Calculated properties

The point defect Cl_Se in gamma-GaSe (R3m) (at (0, 0, 0.48) on Wyckoff site 3a, growth optimized to form this defect) was studied in r2SCAN+rVV10 with HSE06 band edges, where its charge-state +1 formation energy (EF at the VB maximum) equals 0.26 eV, its charge-state 0 formation energy (EF at the VB maximum) equals 1.56 eV, its charge-state -1 formation energy (EF at the VB maximum) equals 2.53 eV, its charge-state -2 formation energy (EF at the VB maximum) equals 4.71 eV and its charge-state -3 formation energy (EF at the VB maximum) equals 6.35 eV.

The point defect P_S in Tb₂S₃ (Pnma) (4c position, (x, y, z) = (0.12, 0.25, 0.94), growth chemical potentials minimizing the defect's E_form) was studied in r2SCAN with HSE06 band edges, where its charge-state +1 formation energy (EF at the VB maximum) equals 0.08 eV, its charge-state 0 formation energy (EF at the VB maximum) equals 1.39 eV and its charge-state -1 formation energy (EF at the VB maximum) equals 2.35 eV.

The point defect Li_Sr in Sr₂ZnO₃ (Pnma) (4c position, (x, y, z) = (0.22, 0.25, 0.95), growth chemical potentials minimizing the defect's E_form) was studied in r2SCAN with HSE06 band edges (remark: further charges may be stable), where its charge-state +1 formation energy (EF at the VB maximum) equals 2.27 eV, its charge-state 0 formation energy (EF at the VB maximum) equals 1.61 eV and its charge-state -1 formation energy (EF at the VB maximum) equals 2.55 eV.